DFT results

GeTa4O12 [I-4, no. 82]
functional: PET-MAD, quasi-harmonic to first order (on a structure that the potential relaxed and DFT didn't)
mean linear thermal expansivity at 300 K calculated with a machine-learned force field (MLFF): 2.2 ppm/°C
mean linear thermal expansion coefficient from 300 to 1000 K predicted by a machine-learning potential: 3.2 ppm/°C
average Grüneisen parameter at 300 K from a machine-learning potential: 0.38
linear thermal expansion coefficient along the a axis at 300 K from a machine-learning potential: 4.0 ppm/°C
coefficient of thermal expansion in the b direction at 300 K calculated with a machine learning interatomic potential: 4.0 ppm/°C
thermal expansion coefficient along the c axis at 300 K from a machine-learned potential: -1.5 ppm/°C

zirconium carbide [Fm-3m, no. 225]
functional: a learned potential, quasi-harmonic to first order, on a structure that the potential relaxed and DFT didn't
mean linear thermal expansivity at 300 K calculated with a machine-learned force field (MLFF): 5.3 ppm/°C
mean linear thermal expansion coefficient from 300 to 1000 K predicted by a machine-learning potential: 6.3 ppm/°C
average Grüneisen parameter at 300 K from a machine-learning potential: 1.55
thermal pressure coefficient αK_T at 300 K (MLIP): 3.70 MPa/K
linear thermal expansion coefficient along the a axis at 300 K from a machine-learning potential: 5.3 ppm/°C
coefficient of thermal expansion in the b direction at 300 K calculated with a machine learning interatomic potential: 5.3 ppm/°C
expt.: linear thermal expansion coefficient 6.73 10⁻⁶/K (293 to 1373 K), linear thermal expansion coefficient 6.6 10⁻⁶/K (NaCl type, 283 to 773 K)

LuMgNi2B8 [Amm2]
functional: PET-OMat, quasi-harmonic to first order, on a structure that the potential relaxed and DFT didn't
mean linear thermal expansivity at 300 K calculated with a machine-learned force field (MLFF): 9.0 ppm/°C
mean linear thermal expansion coefficient from 300 to 1000 K predicted by a machine-learning potential: 11.3 ppm/°C
average Grüneisen parameter at 300 K from a machine-learning potential: 1.63
thermal pressure coefficient αK_T at 300 K (MLIP): 5.01 MPa/K
linear thermal expansion coefficient along the a axis at 300 K from a machine-learning potential: 14.9 ppm/°C
coefficient of thermal expansion in the b direction at 300 K calculated with a machine learning interatomic potential: 5.8 ppm/°C

shandite-type Tl2Ni3S2
functional: PET-OMat, quasi-harmonic to first order (on a structure that the potential relaxed and DFT didn't)
mean linear thermal expansivity at 300 K calculated with a machine-learned force field (MLFF): 27.5 ppm/°C
linear thermal expansion coefficient along the a axis at 300 K from a machine-learning potential: 13.0 ppm/°C
coefficient of thermal expansion in the b direction at 300 K calculated with a machine learning interatomic potential: 13.0 ppm/°C
thermal expansion coefficient along the c axis at 300 K from a machine-learned potential: 56.4 ppm/°C

LuPdAs (lutetium palladium arsenide) [P63/mmc, no. 194]
functional: a learned potential, quasi-harmonic to first order, on a structure that the potential relaxed and DFT didn't
mean linear thermal expansivity at 300 K calculated with a machine-learned force field (MLFF): 11.8 ppm/°C
mean linear thermal expansion coefficient from 300 to 1000 K predicted by a machine-learning potential: 12.0 ppm/°C
average Grüneisen parameter at 300 K from a machine-learning potential: 1.90
thermal pressure coefficient αK_T at 300 K (MLIP): 4.03 MPa/K
linear thermal expansion coefficient along the a axis at 300 K from a machine-learning potential: 10.2 ppm/°C
coefficient of thermal expansion in the b direction at 300 K calculated with a machine learning interatomic potential: 10.2 ppm/°C

HfZr2S [P-6m2]
functional: PET-OMAD, quasi-harmonic to first order (on a structure that the potential relaxed and DFT didn't)
mean linear thermal expansivity at 300 K calculated with a machine-learned force field (MLFF): 6.9 ppm/°C
mean linear thermal expansion coefficient from 300 to 1000 K predicted by a machine-learning potential: 7.3 ppm/°C
average Grüneisen parameter at 300 K from a machine-learning potential: 1.11
linear thermal expansion coefficient along the a axis at 300 K from a machine-learning potential: 5.7 ppm/°C
coefficient of thermal expansion in the b direction at 300 K calculated with a machine learning interatomic potential: 5.7 ppm/°C
thermal expansion coefficient along the c axis at 300 K from a machine-learned potential: 9.2 ppm/°C

RbCuO (rubidium copper oxide) [Cmcm, no. 63]
functional: PET-OMAD, quasi-harmonic to first order (on a structure that the potential relaxed and DFT didn't)
mean linear thermal expansivity at 300 K calculated with a machine-learned force field (MLFF): 17.0 ppm/°C
linear thermal expansion coefficient along the a axis at 300 K from a machine-learning potential: 24.6 ppm/°C
coefficient of thermal expansion in the b direction at 300 K calculated with a machine learning interatomic potential: -11.6 ppm/°C
thermal expansion coefficient along the c axis at 300 K from a machine-learned potential: 38.0 ppm/°C

intermetallic NiGa5 [I4/mcm, no. 140]
functional: a learned potential, quasi-harmonic to first order, on a structure that the potential relaxed and DFT didn't
mean linear thermal expansivity at 300 K calculated with a machine-learned force field (MLFF): 18.0 ppm/°C
average Grüneisen parameter at 300 K from a machine-learning potential: 1.78
thermal pressure coefficient αK_T at 300 K (MLIP): 4.44 MPa/K
linear thermal expansion coefficient along the a axis at 300 K from a machine-learning potential: 20.6 ppm/°C
coefficient of thermal expansion in the b direction at 300 K calculated with a machine learning interatomic potential: 20.6 ppm/°C
thermal expansion coefficient along the c axis at 300 K from a machine-learned potential: 12.7 ppm/°C